DFT results

crystal & system & method & remark & segregation energy relative to bulk silicon [eV] & segregation energy from bulk PtSi [eV] & partition energy ΔE$_{part}$ (PtSi − Si) [eV] & electron barrier change due to interface doping, Φ$_{Bn}$(doped) − Φ$_{Bn}$(clean) [eV] \\
\hline
PtSi(110)/Si(111) interface with Te substituted for Si & 1.3·10¹⁴ at./cm² & hybrid DFT (HSE06) & an idealized interface; the same calculation in r2SCAN failed its lab check & -2.18 & -2.40 & 0.22 & -0.06 \\